Calculated properties

Task: estimate the r²SCAN+U result for K₂VO(P₂O₇) (P4bm).
Answer: net magnetic moment 0.0 μB/atom